Simulation summary

[r2SCAN] hexagonal Ti4AlAsN2 (P-6m2, no. 187): electric field gradient V_zz at Al = -4.48 ×10²¹ V/m², Al quadrupolar asymmetry parameter η_Q = 0.00, absolute value of eQV_zz/h at the aluminum nucleus = 15.9 MHz, Al NQR frequency ν_NQR (highest line) = 4.77 MHz, electric field gradient V_zz at As = -8.30 ×10²¹ V/m², As quadrupolar asymmetry parameter η_Q = 0.00
[r2SCAN+U] rhombohedral Ni2MnGeO6 (R3, no. 146): electric field gradient V_zz at Mn = 0.191 ×10²¹ V/m², Mn quadrupolar asymmetry parameter η_Q = 0.00, absolute value of eQV_zz/h at the manganese nucleus = 1.52 MHz, Mn NQR frequency ν_NQR (highest line) = 0.457 MHz, electric field gradient V_zz at Ge = 2.16 ×10²¹ V/m², Ge quadrupolar asymmetry parameter η_Q = 0.00
[r2SCAN] tetragonal BaMgPdGe2 (I-4m2, no. 119): electric field gradient V_zz at Ge = -9.36 ×10²¹ V/m², Ge quadrupolar asymmetry parameter η_Q = 0.53, absolute value of eQV_zz/h at the germanium nucleus = 44.3 MHz, Ge NQR frequency ν_NQR (highest line) = 7.22 MHz
[r2SCAN+rVV10] rhombohedral CaYbAsBr (R3m, no. 160): electric field gradient V_zz at Ca = 1.53 ×10²¹ V/m², Ca quadrupolar asymmetry parameter η_Q = 0.00, absolute value of eQV_zz/h at the calcium nucleus = 1.51 MHz, Ca NQR frequency ν_NQR (highest line) = 0.323 MHz, electric field gradient V_zz at As = 3.83 ×10²¹ V/m², As quadrupolar asymmetry parameter η_Q = 0.00
[r2SCAN] trigonal Sr9Sn3O2 (P-3m1, no. 164): electric field gradient V_zz at O = 0.00 ×10²¹ V/m²
[r2SCAN] tetragonal TiNb14Al (P4/mmm, no. 123): electric field gradient V_zz at Ti = -0.05 ×10²¹ V/m², Ti quadrupolar asymmetry parameter η_Q = 0.00, absolute value of eQV_zz/h at the titanium nucleus = 0.321 MHz, Ti NQR frequency ν_NQR (highest line) = 0.069 MHz, electric field gradient V_zz at Al = -0.12 ×10²¹ V/m², Al quadrupolar asymmetry parameter η_Q = 0.00
[r2SCAN+U] hexagonal Rb2PuSi3O9 (P63/m, no. 176): electric field gradient V_zz at Rb = 5.67 ×10²¹ V/m², Rb quadrupolar asymmetry parameter η_Q = 0.00, absolute value of eQV_zz/h at the rubidium nucleus = 18.3 MHz, Rb NQR frequency ν_NQR (highest line) = 9.15 MHz, electric field gradient V_zz at Si = 3.21 ×10²¹ V/m², Si quadrupolar asymmetry parameter η_Q = 0.91
[r2SCAN+rVV10] tetragonal CuMg2GeSe4 (I-42m, no. 121): electric field gradient V_zz at Se = 21.9 ×10²¹ V/m², Se quadrupolar asymmetry parameter η_Q = 0.18
[r2SCAN] CaCuScTe2S (Cmcm): electric field gradient V_zz at Ca = -0.26 ×10²¹ V/m², Ca quadrupolar asymmetry parameter η_Q = 0.03, absolute value of eQV_zz/h at the calcium nucleus = 0.258 MHz, Ca NQR frequency ν_NQR (highest line) = 0.055 MHz, electric field gradient V_zz at Cu = -1.32 ×10²¹ V/m², Cu quadrupolar asymmetry parameter η_Q = 0.27
[r2SCAN] tetragonal SrMg4Pd2 (P42/mnm, no. 136): electric field gradient V_zz at Sr = 2.27 ×10²¹ V/m², Sr quadrupolar asymmetry parameter η_Q = 0.02, absolute value of eQV_zz/h at the strontium nucleus = 16.8 MHz, Sr NQR frequency ν_NQR (highest line) = 2.79 MHz, electric field gradient V_zz at Mg = 1.37 ×10²¹ V/m², Mg quadrupolar asymmetry parameter η_Q = 0.45
[r2SCAN+rVV10] SrSnGeBr6 (P42nm): electric field gradient V_zz at Ge = -1.00 ×10²¹ V/m², Ge quadrupolar asymmetry parameter η_Q = 0.25, absolute value of eQV_zz/h at the germanium nucleus = 4.76 MHz, Ge NQR frequency ν_NQR (highest line) = 0.789 MHz
[r2SCAN] cubic AgNi4Se8 (F-43m, no. 216): electric field gradient V_zz at Ag = 0.00 ×10²¹ V/m², electric field gradient V_zz at Ni = -0.26 ×10²¹ V/m², Ni quadrupolar asymmetry parameter η_Q = 0.00, absolute value of eQV_zz/h at the nickel nucleus = 1.00 MHz, Ni NQR frequency ν_NQR (highest line) = 0.501 MHz
[r2SCAN+rVV10] orthorhombic Na3Sr2EuBiSb2 (Amm2, no. 38): electric field gradient V_zz at Sr = 5.02 ×10²¹ V/m², Sr quadrupolar asymmetry parameter η_Q = 0.15, absolute value of eQV_zz/h at the strontium nucleus = 37.1 MHz, Sr NQR frequency ν_NQR (highest line) = 6.16 MHz, electric field gradient V_zz at Eu = 10.6 ×10²¹ V/m², Eu quadrupolar asymmetry parameter η_Q = 0.00
[r2SCAN] tetragonal ScTaRh2 (P4/mmm, no. 123): electric field gradient V_zz at Sc = -1.26 ×10²¹ V/m², Sc quadrupolar asymmetry parameter η_Q = 0.00, absolute value of eQV_zz/h at the scandium nucleus = 6.68 MHz, Sc NQR frequency ν_NQR (highest line) = 1.43 MHz, electric field gradient V_zz at Ta = -1.15 ×10²¹ V/m², Ta quadrupolar asymmetry parameter η_Q = 0.00
[r2SCAN] cubic Zn8As5P (F-43m, no. 216): electric field gradient V_zz at P = 0.00 ×10²¹ V/m²
[r2SCAN] tetragonal Cr2CoRh9 (P4/mmm, no. 123): electric field gradient V_zz at Cr = -0.15 ×10²¹ V/m², Cr quadrupolar asymmetry parameter η_Q = 0.00, absolute value of eQV_zz/h at the chromium nucleus = 0.553 MHz, Cr NQR frequency ν_NQR (highest line) = 0.277 MHz, electric field gradient V_zz at Co = 3.87 ×10²¹ V/m², Co quadrupolar asymmetry parameter η_Q = 0.00